CuC3N2H4Cl3 [P-1] / r2SCAN+rVV10 shifted to the HSE06 gap / refractive index at 589 nm in a direction 34° from the a axis: 1.64 / refractive index at 589 nm in a direction 62° from the a axis: 2.01 / n (λ = 589 nm, E at 24° to c): 2.15